Compound, Space group, Functional, Molar heat capacity at constant volume at 50 K [J/(mol K)], Molar heat capacity at constant volume at 100 K [J/(mol K)], Molar heat capacity at constant volume at 200 K [J/(mol K)], Molar heat capacity at constant volume at 298 K [J/(mol K)], Molar heat capacity at constant volume at 600 K [J/(mol K)], Molar heat capacity at constant volume at 1000 K [J/(mol K)]
monoclinic Si2TeSe3, Cm, r2SCAN+rVV10, 55.8, 87.0, 120.0, 133.8, 145.2, 148.2
CrBON, Pmc21, r2SCAN, 3.2, 14.4, 40.0, 58.8, 84.8, 94.0
trigonal SrNiTeO6, P312, r2SCAN+U, 24.3, 61.2, 122.4, 161.1, 204.3, 216.9
orthorhombic SrCaMgSbP, Cmc21, r2SCAN+rVV10, 37.0, 78.5, 108.5, 117.0, 122.5, 124.0